Computed values

According to r²SCAN, ReRu (space group P-6m2) has a unit cell volume of 28.14 Å³ and a number of atoms in the cell of 2. According to GGA-PBE, PuSc4 (space group Amm2) has a unit cell volume (Z = 4) of 497.6 Å³. According to PET-MAD-S 1.6 (machine-learned potential), Pb2Cd2SnSe5 (space group P-1) has a unit cell volume (20 atoms) of 528.6 Å³ and a volume per atom of 26.43 Å³. According to GGA-PBE, PtPb (space group No. 194) has a unit cell volume (Z = 2) of 92.49 Å³ and a volume per atom of 23.12 Å³. At the MACE-MPA-0 (machine-learned potential) level, TaZr3C4 (space group No. 221) shows a unit cell volume of 100.8 Å³, a number of formula units Z of 1 and a volume per atom of 12.59 Å³. At the LDA level, La3ZnIn2 (space group P4/mmm) shows a unit cell volume (Z = 1) of 162.2 Å³. At the r²SCAN level, Pb2TeSe (space group No. 123) shows a unit cell volume of 128.5 Å³ and a number of formula units Z of 1. According to SevenNet-0 (machine-learned potential), YZrF6 (space group No. 225) has a unit cell volume (32 atoms) of 653.4 Å³ and a volume per atom of 20.42 Å³.